{"compound": "TiS", "space_group": "P-6m2", "method": "r2SCAN meta-GGA", "Cv (T = 50 K) [J/(mol K)]": 2.6, "Cv (T = 100 K) [J/(mol K)]": 15.6, "Cv (T = 200 K) [J/(mol K)]": 35.0, "Cv (T = 298 K) [J/(mol K)]": 42.2, "Cv (T = 600 K) [J/(mol K)]": 47.8, "Cv (T = 1000 K) [J/(mol K)]": 49.2, "measured": "TiS (P63/mmc): heat capacity 11.495 cal/(mol K) (298 K)"}
{"compound": "Ba3Al2Sn2", "space_group": "Immm", "method": "r2SCAN meta-GGA", "Cv (T = 50 K) [J/(mol K)]": 90.3, "Cv (T = 100 K) [J/(mol K)]": 135.8, "Cv (T = 200 K) [J/(mol K)]": 161.0, "Cv (T = 298 K) [J/(mol K)]": 168.0, "Cv (T = 600 K) [J/(mol K)]": 172.9, "Cv (T = 1000 K) [J/(mol K)]": 174.3}
{"compound": "SrCaAl4O8", "space_group": "Imm2", "method": "r2SCAN meta-GGA", "Cv (T = 50 K) [J/(mol K)]": 36, "Cv (T = 100 K) [J/(mol K)]": 95, "Cv (T = 200 K) [J/(mol K)]": 185, "Cv (T = 298 K) [J/(mol K)]": 241, "Cv (T = 600 K) [J/(mol K)]": 312, "Cv (T = 1000 K) [J/(mol K)]": 335}
{"compound": "Ba6Te5Se", "space_group": "C2/m", "method": "r²SCAN+rVV10", "Cv (T = 50 K) [J/(mol K)]": 187, "Cv (T = 100 K) [J/(mol K)]": 263, "Cv (T = 200 K) [J/(mol K)]": 289, "Cv (T = 298 K) [J/(mol K)]": 295, "Cv (T = 600 K) [J/(mol K)]": 299, "Cv (T = 1000 K) [J/(mol K)]": 299}